| crystal | space group | system | functional | remark | result |
|---|---|---|---|---|---|
| orthorhombic ScZrZn2 | No. 63 | - | DFT (r2SCAN) | - | volume 18 Å³ per atom |
| Ba2AuScO6 | Fm-3m | at 300 K | DFT (r2SCAN) | - | median free path (heat carriers) 45 nm; median speed (heat carriers) 3.2 km/s; median lifetime (heat carriers) 15 ps |
| La3SbP | Pnma | - | r2SCAN+rVV10 | - | volume 31 Å³ per atom |
| monoclinic Y2ScHfP4 | No. 10 | - | DFT (r2SCAN) | - | interband ε2 (0.5 eV) 2.1; interband ε2 (0.75 eV) 0.87; interband ε2 (1 eV) 2.6; interband ε2 (1.25 eV) 5.5; interband ε2 (1.5 eV) 6.2; interband ε2 (2 eV) 8.1 |
| Sr2LaNpO6 | P21/c | - | DFT (r2SCAN) | - | formation energy -3.4 eV per atom |
| monoclinic ordered In0.5Ga1.5O3 | No. 8 | at T = 600 K | DFT (r2SCAN) | - | frequency below which heat is carried (50%) 75 cm-1; frequency below which heat is carried (90%) 258 cm-1 |
| ScInTe3 | Cmc21 | - | HSE06 + spin-orbit coupling | - | undoped conductivity over relaxation time (600 K) 0.0015 ×10¹⁸ per Ω m s; undoped conductivity over relaxation time (900 K) 0.041 ×10¹⁸ per Ω m s |
| trigonal Y4Ag3Au2 | No. 164 | - | DFT (r2SCAN) | - | states at the Fermi level 0.71 per eV per atom |
| Y2AgZn7 | P-4m2 | - | DFT (r2SCAN) | - | width of hyperbolic range 0.00 eV; mean interband ε2 from 800 to 2500 nm 34 |
| EuRhSi | P4/nmm | - | DFT (r2SCAN) | - | lowest optical phonon at the zone centre (negative if imaginary) 89.85 cm⁻¹ |
| an amorphous solid of 66.7% C, 33.3% H by atoms, at 1.8 g/cm³ | - | - | r2SCAN+rVV10 | a learned potential made the glass | Cahill-Pohl minimum thermal conductivity at 300 K 1.8 W/(m K); Cahill-Pohl minimum thermal conductivity at high temperature 2.8 W/(m K); longitudinal speed of sound 9.25 km/s; transverse speed of sound 5.29 km/s |
| trigonal TiV2C3 | No. 164 | - | DFT (r2SCAN) | - | net magnetic moment 0.0 μB per atom |
| LaMg2Pd4Al | R-3m | - | DFT (r2SCAN) | - | colour CIELAB (L*) 82; colour CIELAB (a*) 4; colour CIELAB (b*) 8; colour CIELAB (C*) 9 |
| rhombohedral Sr2Cu15Zn2 | No. 166 | - | DFT (r2SCAN) | - | width of hyperbolic range 0.00 eV; mean interband ε2 from 800 to 2500 nm 51 |
| tetragonal Ta2Ru3In | No. 123 | - | DFT (r2SCAN) | - | theoretical band gap with spin-orbit coupling 0.00 eV |
| rhombohedral Ti2VMo2 | No. 166 | - | DFT-PBEsol | - | lowest optical phonon at the zone centre (negative if imaginary) 180.4 cm⁻¹ |
| tetragonal PdPtSe2 | No. 115 | - | DFT (r2SCAN) | - | states at the Fermi level 0.12 per eV per atom |
| monoclinic ZrO2 | No. 14 | Ti interstitial defect (Ti_i) | r2SCAN with HSE06 band edges | - | unpaired electrons (charge +4) 0.00; unpaired electrons (charge +3) 1; unpaired electrons (charge +2) 0.00; unpaired electrons (charge +1) 1; unpaired electrons (charge -1) 1; unpaired electrons (charge -2) 0.00 |
| monoclinic Ti4Ni2Pd3 | No. 12 | - | DFT (r2SCAN) | - | magnetisation 0.22 T; spin polarisation at Fermi level 20 % |
| B2 ScAg | - | - | DFT-PBEsol | - | density of states within about 0.4 eV of the Fermi level 1.036 states/eV per atom |
| vertical GeS/WSi2N4 heterostructure of monolayers | - | - | r2SCAN+rVV10 | - | binding energy 19.33 meV/Å²; spacing 3.358 Å; interface dipole 0.182 eV |
| monoclinic BaRh4Se8 | No. 12 | - | DFT (r2SCAN) | - | mean Bader charge (Ba) 1.44 e; mean Bader charge (Rh) 0.34 e; mean Bader charge (Se) -0.35 e |
| monoclinic La6AsP3S2 | No. 12 | - | r2SCAN+rVV10 | - | electrons per atom (filled shells, La 5d) 1.9; electrons per atom (filled shells, La 4f) 0.2; band centre from the Fermi level (filled shells, La 4f) -2.30 eV; electrons per atom (filled shells, As 4s) 1.5; band centre from the Fermi level (filled shells, As 4s) -10.29 eV; electrons per atom (filled shells, As 4p) 3.8 |
| MgZnV2O6 | Cm | - | r2SCAN+U | - | mean Bader basin volume (Mg) 5.0 Å³; mean Bader basin volume (Zn) 10.6 Å³; mean Bader basin volume (V) 8.0 Å³; mean Bader basin volume (O) 16.1 Å³ |